First-principles data

## Mg2Si in Fm-3m, +3% uniaxial strain along [001], other dimensions held
GGA-PBEsol results
average distance from each atom to its closest neighbor: 2.766 Å
shortest Si–neighbor distance in the first coordination shell: 2.766 Å
longest Si–X distance (X = first-shell neighbor): 2.766 Å

## HfZr2C in P6_3/mmc, at the lattice parameters of Zr2RuC
GGA-PBEsol results
average distance from each atom to its closest neighbor: 2.381 Å
mean distance between the hafnium site and the 6 closest atoms: 2.860 Å

## NbTaLi2O6(11-20) in R-3, 5.2 Å thick
GGA-PBEsol results
average distance from each atom to its closest neighbor: 1.868 Å
extent of the slab's atomic coordinates along the surface normal: 5.504 Å
shortest interatomic distance d_min: 1.778 Å

## Fe2B(101) in I4/mcm, 4.7 Å thick
LDA results
average distance from each atom to its closest neighbor: 2.024 Å
extent of the slab's atomic coordinates along the surface normal: 3.537 Å
shortest interatomic distance d_min: 1.964 Å

## rhombohedral Al4C3 in R-3m, +2.25% uniaxial strain along [0001], other dimensions held
GGA-PBEsol results
average distance from each atom to its closest neighbor: 1.987 Å
shortest Al–neighbor distance in the first coordination shell: 1.952 Å
longest Al–X distance (X = first-shell neighbor): 2.222 Å

## epsilon-TaN(10-10) in P-62m, 16.5 Å thick
GGA-PBEsol results
average distance from each atom to its closest neighbor: 2.076 Å
extent of the slab's atomic coordinates along the surface normal: 14.61 Å
shortest interatomic distance d_min: 2.037 Å

## γ-Mg2GeO4, (001) plane strained biaxially by +2.25%, remaining dimensions unchanged
GGA-PBEsol results
average distance from each atom to its closest neighbor: 1.885 Å
shortest Mg–neighbor distance in the first coordination shell: 2.078 Å
longest Mg–X distance (X = first-shell neighbor): 2.112 Å

## Ga2Li3 in R-3m, +3.6% [0001]/[11-20] shear strain
GGA-PBEsol results
average distance from each atom to its closest neighbor: 2.611 Å
shortest Li–neighbor distance in the first coordination shell: 2.604 Å
longest Li–X distance (X = first-shell neighbor): 3.193 Å

## ScPt2 in Fd-3m, on the lattice of ScNi2
GGA-PBEsol results
average distance from each atom to its closest neighbor: 2.547 Å
mean distance between the platinum site and the 6 closest atoms: 2.409 Å

## YSe in Fm-3m, at the lattice parameters of YS
GGA-PBEsol results
average distance from each atom to its closest neighbor: 2.729 Å
mean distance between the selenium site and the 6 closest atoms: 2.729 Å

## InGaNSb in P3m1, (11-20) surface, 7.7 Å film
GGA-PBEsol results
average distance from each atom to its closest neighbor: 2.133 Å
extent of the slab's atomic coordinates along the surface normal: 7.320 Å
shortest interatomic distance d_min: 1.853 Å

## PdCo2(001) in Immm, 4.0 Å thick
GGA-PBEsol results
average distance from each atom to its closest neighbor: 2.419 Å
extent of the slab's atomic coordinates along the surface normal: 2.388 Å
shortest interatomic distance d_min: 2.388 Å

## FeLi3N2 in Ibam, +3.6% [001]/[100] shear strain
GGA-PBE results
average distance from each atom to its closest neighbor: 1.985 Å
shortest N–neighbor distance in the first coordination shell: 1.900 Å
longest N–X distance (X = first-shell neighbor): 2.196 Å

## Ga2PAs in R-3m, at the lattice parameters of Al2PAs
GGA-PBEsol results
average distance from each atom to its closest neighbor: 2.542 Å
mean distance between the gallium site and the 6 closest atoms: 2.573 Å

## W3MoSe8, 2D sheet, under an in-plane biaxial strain of +3%
r²SCAN results
average distance from each atom to its closest neighbor: 2.555 Å
thickness between the outermost atoms: 3.256 Å
shortest Se–neighbor distance in the first coordination shell: 2.553 Å
longest Se–X distance (X = first-shell neighbor): 2.562 Å

## GaSe(11-20) in P6_3/mmc, 5.8 Å thick
GGA-PBE results
average distance from each atom to its closest neighbor: 2.714 Å
extent of the slab's atomic coordinates along the surface normal: 3.671 Å
shortest interatomic distance d_min: 2.704 Å